DFT results

Calculations on LaN (P6_3/mmc) with r2SCAN yield a theoretical VBM–CBM gap of 0.66 eV.